Ag2SiSe3 (Cc) by PET-OMat-S+D3(BJ) (machine-learned potential) -> unit-cell volume (24 atoms) 545.5 Å³
HfTa2VRe4 (R-3m) by r²SCAN -> unit cell volume (hexagonal axes) 381.1 Å³, number of atoms in the cell 24
LaBi2O4Cl (R-3m) by r²SCAN -> unit cell volume (hexagonal axes) 436.8 Å³, number of formula units Z 3
Bi2CoMnO6 (C2/c) by r2SCAN+U -> cell volume 476.8 Å³, number of atoms in the cell 40
Y2Ga3Al3N8 (Pm) by GGA-PBEsol -> unit cell volume 200.0 Å³, number of formula units Z 1, volume per atom 12.50 Å³
orthorhombic TiNiSi (Pnma) by r²SCAN -> unit cell volume 155.5 Å³, number of formula units Z 4, volume per atom 12.96 Å³
Mn3Fe2O2F8 (P21) by r2SCAN+U -> unit-cell volume (Z = 2) 368.4 Å³
Au3Sb2Sn (Cmmm) by GGA-PBEsol -> unit cell volume 264.7 Å³, number of atoms in the cell 12